Simulation summary

When Cl(O) in rhombohedral BiScO3 (bismuth scandate) (space group R3c) is calculated with r2SCAN with HSE06 band edges (remark: further charges may be stable), the emission width at 300 K (hole capture at charge -1) is 0.53 eV.
We ran r2SCAN with HSE06 band edges on F(Se) in trigonal silver scandium selenide AgScSe2 (space group P-3m1) and found that its emission width at 300 K (hole capture at charge -1) is 0.33 eV.
We ran r2SCAN with HSE06 band edges on a vanadium substitutional on titanium in triclinic Ti2O(PO4)2 (space group P-1) (2i Wyckoff site with reduced coordinates (0.14, 0.38, 0.31)) and found that its emission width at 300 K (hole capture at charge 0) is 0.81 eV.
When Cd(i) in hexagonal CsCdBr3 (cesium cadmium bromide) (space group P63/mmc) is calculated with r2SCAN+rVV10 with HSE06 band edges (remark: further charges may be stable), the emission width at 300 K (hole capture at charge +1) is 0.55 eV.
We ran r2SCAN with HSE06 band edges on Fe(Sb) in trigonal LaPdSbO6 (space group P312) and found that its emission width at 300 K (hole capture at charge -1) is 0.42 eV.
We ran r2SCAN with HSE06 band edges on Zr(Y) in monoclinic strontium yttrium fluoride SrYF5 (space group C2/c) and found that its emission width at 300 K (hole capture at charge 0) is 0.78 eV.
When V(Au) in orthorhombic barium silver gold oxide Ba4AgAuO6 (space group Cmcm) is calculated with r2SCAN with HSE06 band edges, the emission width at 300 K (electron capture at charge -1) is 0.37 eV.
When V(Si) in wollastonite (calcium metasilicate) (space group P-1) (2i Wyckoff site with reduced coordinates (0.23, 0.55, 0.32)) is calculated with r2SCAN with HSE06 band edges (remark: further charges may be stable), the emission width at 300 K (hole capture at charge -2) is 0.76 eV.
When Ce(Li) in ferroelectric lithium niobate (space group R3c) is calculated with r2SCAN with HSE06 band edges (remark: further charges may be stable), the emission width at 300 K (hole capture at charge +2) is 0.60 eV.
When Li(Mg) in inverse spinel magnesium gallate (space group Imma) is calculated with r2SCAN with HSE06 band edges (remark: further charges may be stable), the emission width at 300 K (electron capture at charge 0) is 0.69 eV.
We ran r2SCAN+rVV10 with HSE06 band edges on As(S) in hexagonal GaS (gallium(II) sulfide) (space group P-6m2) (Wyckoff 2i, x = 2/3, y = 1/3, z = 0.15) and found that its emission width at 300 K (electron capture at charge 0) is 0.33 eV.
When P vacancy in CdSiP2 (space group I-42d) is calculated with HSE06 (remark: further charges may be stable), the emission width at 300 K (hole capture at charge -1) is 0.26 eV.